Within a learned potential, quasi-harmonic to first order, at constant pressure, on a structure that the potential relaxed and DFT didn't, Ta3Ir2Si3 (Cmcm) is found to have a constant-pressure heat capacity at 300 K from a machine-learning potential of 179.2 J/(mol K).
ScAl3Se6 (P622) was studied in a learned potential, quasi-harmonic to first order, at constant pressure, without any electrons' part, on a structure that the potential relaxed and DFT didn't, where its constant-pressure heat capacity at 300 K from a machine-learning potential equals 227 J/(mol K).